With PET-MAD-S 1.6 (machine-learned potential), we obtain for Be2ZnSSe2 (space group Cmc21) a lowest optical phonon at the zone centre (negative if imaginary) of 83.53 cm⁻¹.

Calculations on SnGe5Pb2 (space group R3m) with PET-MAD-S 1.6 (machine-learned potential) yield a lowest optical phonon at the zone centre (negative if imaginary) of 29.42 cm⁻¹.

With PBEsol, we obtain for SrLaAuSTe2 (space group Cmcm) a lowest optical phonon at the zone centre (negative if imaginary) of 29.65 cm⁻¹.

Calculations on NbTi3Sb2P2 (space group P3m1) (+3% uniaxial strain along [0001]) with PBEsol yield a lowest optical phonon at the zone centre (negative if imaginary) of 95.35 cm⁻¹.